First-principles data

AuBe5 [F-43m] / r²SCAN / gold electric field gradient (V_zz): 0.00 ×10²¹ V/m²
Ta2Nb4In3C3 [C2/c] / r²SCAN / tantalum electric field gradient (V_zz): 10.8 ×10²¹ V/m² / η_Q(Ta): 0.07 / absolute value of the nuclear quadrupole coupling constant of tantalum: 825 MHz / highest Ta NQR frequency: 177 MHz
La4BiSbN [Cmcm] / r2SCAN+rVV10 / bismuth electric field gradient (V_zz): -12.4 ×10²¹ V/m² / η_Q(Bi): 0.55 / absolute value of the nuclear quadrupole coupling constant of bismuth: 126 MHz / highest Bi NQR frequency: 20.5 MHz / antimony electric field gradient (V_zz): 5.56 ×10²¹ V/m² / η_Q(Sb): 0.46
Th2CoB10 [Pbam] / r²SCAN / thorium electric field gradient (V_zz): 7.42 ×10²¹ V/m² / η_Q(Th): 0.17 / absolute value of the nuclear quadrupole coupling constant of thorium: 558 MHz / highest Th NQR frequency: 166 MHz / cobalt electric field gradient (V_zz): -4.06 ×10²¹ V/m² / η_Q(Co): 0.72